We ran r2SCAN on CaLaB (No. 63) and found that its ρ is 3.72 g/cm3.

When KO3At (R3c) is calculated with PBEsol, the average volume per atom is 16 Å³/atom.

When electrons in CuScSeS (C2/m) is calculated with HSE06 with spin–orbit coupling, the Seebeck coefficient (1e+18 cm⁻³ doping, 900 K) is -733 uV/K, the Seebeck coefficient (1e+19 cm⁻³ doping, 900 K) is -535 uV/K, the Seebeck coefficient (1e+20 cm⁻³ doping, 900 K) is -338 uV/K and the Seebeck coefficient (1e+21 cm⁻³ doping, 900 K) is -159 uV/K.

We ran r2SCAN on a randomly mixed alloy of Si1.5Ge0.5ON2 (No. 36) and found that its ΔEf is -1.5 eV atom⁻¹.

When a Nb3Ag/amorphous HfO2 stack is calculated with r²SCAN with HSE06 band edges (remark: a learned potential made the glass; doubtful), the p-type SBH is 4.095 eV.

When a Sr substitutional on vanadium in ilmenite-type CuVO3 (No. 148) (substitution level 1/8) is calculated with r²SCAN+D3(BJ), the net spin magnetic moment per cell is 3 Bohr magnetons and the highest spin moment of any atom is 0.444 Bohr magnetons.

We ran r²SCAN with HSE06 band edges on an As substitutional on Se in Hf2N2Se (No. 194) (optimal growth conditions for forming the defect) and found that its midgap formation energy is 0.33 eV.

When Ni2Ge (No. 189) is calculated with PBEsol, the average volume per atom is 12 Å³/atom.

When Y3C2 (No. 12) is calculated with r2SCAN, the ρ is 4.70 g/cm3, the signed distance to the hull of all other phases (positive above) is 37 meV atom⁻¹, the atomisation energy per atom is 5.91 eV atom⁻¹ and the density of states at the Fermi level is 0.10 per eV per atom.

When C9H8N2S5 (No. 2) is calculated with r²SCAN+rVV10, the per-atom electron population of the occupied C(2p) states is 2.7, the occupied C 2p band centre relative to the VBM is -5.54 eV, the per-atom electron population of the occupied H(1s) states is 0.7, the occupied H 1s band centre relative to the VBM is -5.91 eV, the per-atom electron population of the occupied N(2p) states is 3.5 and the occupied N 2p band centre relative to the VBM is -3.57 eV.

We ran r²SCAN+rVV10 on orthorhombic Ca2Si(001) deposited on NaCl-type TbN(100) and found that its work per unit area to separate the interface into two free surfaces is 0.989 J/m^2, its shortest distance across the interface is 1.86 Å and its interface dipole potential is -0.352 eV.

We ran r²SCAN+rVV10 on ordered Rb0.5K0.5SnBi (No. 156) and found that its per-atom electron population of the occupied Rb(4p) states is 6.0, its occupied Rb 4p band centre relative to the VBM is -12.65 eV, its per-atom electron population of the occupied K(3p) states is 6.0, its occupied K 3p band centre relative to the VBM is -15.29 eV, its per-atom electron population of the occupied Sn(5s) states is 1.7 and its occupied Sn 5s band centre relative to the VBM is -6.87 eV.

When BaSr3Bi2O (I4mm) is calculated with r²SCAN with spin–orbit coupling (remark: The undoped crystal's own electrons and holes change the coefficient by 10 μV/K or more up to 10¹⁹ per cm³ at 900 K, and the second set's often at heavier doping and lower temperature too. Those values hang on the gap, and on giving electrons and holes the same relaxation time. r2SCAN usually makes a gap too narrow. HSE06 gives these bands a gap of 0.68 eV), the undoped electrical conductivity over relaxation time along the a axis at 300 K is 4.7e-05 ×10¹⁸ per Ω m s, the undoped electrical conductivity over relaxation time along the a axis at 600 K is 0.025 ×10¹⁸ per Ω m s, the undoped electrical conductivity over relaxation time along the a axis at 900 K is 0.24 ×10¹⁸ per Ω m s, the intrinsic c-axis conductivity per unit relaxation time (σc/τ) at T = 300 K is 3.9e-06 ×10¹⁸ per Ω m s, the intrinsic c-axis conductivity per unit relaxation time (σc/τ) at T = 600 K is 0.0021 ×10¹⁸ per Ω m s and the intrinsic c-axis conductivity per unit relaxation time (σc/τ) at T = 900 K is 0.022 ×10¹⁸ per Ω m s.

We ran HSE06 on zinc-blende BP (uniaxial strain ∥ [110]: +1%) and found that its calculated electronic band gap is 1.9 eV. In the lab, unstrained BP (F-43m) shows a band gap of 2.0 eV (298 K).

We ran r²SCAN+rVV10 shifted to the HSE06 gap on C14H18Cl2HgN2 (No. 117) and found that its refractive index n (λ → ∞) is 1.75, its ε∞ is 3.06, its n(589 nm) is 1.79, its Δn(λ → ∞) is 0.174, its birefringence Δn at 589 nm is 0.192 and its Abbe number is 29.

When Sc2NbCo9 (No. 166) is calculated with r2SCAN, the magnetic polarization J is 0.91 T and the spin polarization ratio at the Fermi level is -50 %.

When Pb3MgS4 (No. 217) is calculated with r²SCAN, of the electrons alone, at long wavelengths, the index of refraction is 3.280 and the optical anisotropy Δn is 0.000.

We ran r2SCAN on the LaRh6Ge4 (10-10) surface (No. 187) (a half-occupied layer of La termination above 2 Rh and, on the other side, a half-occupied layer of La termination above Rh) and found that its mean E_surf is 1.85 J/m^2 and its mean tensile surface stress averaged over in-plane directions is 2.0 N/m.

We ran r2SCAN on Ba2GdPaO6 (No. 12) and found that its barium electric field gradient (Vzz) is -8.05 ×10²¹ V/m², its Ba-site field-gradient asymmetry parameter is 0.60, its magnitude of CQ(Ba) is 45.9 MHz, its Ba NQR frequency ν_NQR (highest line) is 24.3 MHz, its gadolinium electric field gradient (Vzz) is -4.49 ×10²¹ V/m² and its Gd-site field-gradient asymmetry parameter is 0.35.

We ran r2SCAN on NaLi2YBi2 (No. 164) and found that its ΔE_hull is 0.0 meV atom⁻¹, its atomisation energy per atom is 2.93 eV atom⁻¹, its ρ is 6.22 g/cm3 and its ΔEf with SOC is -0.756 eV atom⁻¹.

When AgAsO3 (No. 12) is calculated with mBJ, the calculated minimum direct band gap is 1.896 eV.

When ordered SrSe0.5S0.5 (No. 123) is calculated with r²SCAN+rVV10, the per-atom electron population of the occupied Se(4p) states is 5.5, the occupied Se 4p band centre relative to the VBM is -1.19 eV, the per-atom electron population of the occupied S(3p) states is 5.5 and the occupied S 3p band centre relative to the VBM is -1.10 eV.

When MgRuO4F (C2/m) is calculated with PBEsol, the average volume per atom is 15 Å³/atom.

We ran r2SCAN on RhGa2Ge (Cmcm) and found that its unscreened free-carrier plasma energy ħω_p is 3.82 eV, its minimum unscreened plasma energy over polarizations is 2.86 eV, its ħω of the lowest plasmon is 16.92 eV, its −Re(ε)/Im(ε) at a wavelength of 633 nm is 0.05, its αs (opaque sample) is 41 % and its daylight transmittance of a 10 nm film is 17 %.

We ran r2SCAN on Ca3PbS4 (No. 217) and found that its calculated electronic band gap is 2.8 eV.

When CuIn15Si7O36(SO4) (No. 6) is calculated with r²SCANh (remark: the magnetic order is undecided), the magnetization M is 0.0 μB/atom.

We ran r²SCAN+rVV10 on CaC2-III and found that its ρ is 2.22 g/cm3, its signed distance to the hull of all other phases (positive above) is 104 meV atom⁻¹ and its atomisation energy per atom is 6.02 eV atom⁻¹. When CaC2 (C2/m) is measured, the density is 2.17 g/cm³ (III, X-ray density).

When Ta3AlC2 MAX phase is calculated with HSE06 with spin–orbit coupling, the intrinsic S at T = 600 K (DOS scattering model) is -2 uV/K and the intrinsic S at T = 900 K (DOS scattering model) is -2 uV/K.

When TmCrGe (No. 74) is calculated with r2SCAN, the average volume per atom is 19 Å³/atom.

We ran r2SCAN on KGaSi (No. 187) and found that its distance between the nearest gallium and silicon atoms is 2.39 Å and its distance between the nearest potassium and gallium atoms is 3.63 Å.

When Ca2MgAg4Ga3 (No. 115) is calculated with r²SCAN+rVV10, the electronic density of states near the Fermi level (within about 0.2 eV) is 0.443 states/eV per atom.

We ran r²SCAN with HSE06 band edges on a La monovacancy in La3CuO2S3 (No. 62) (4c site (0.37, 0.25, 0.1), most favorable growth conditions for this defect) (remark: further charges may be stable) and found that its energy of formation for net charge -2 with the electron chemical potential at the VBM is 2.66 eV and its energy of formation for net charge -3 with the electron chemical potential at the VBM is 3.08 eV.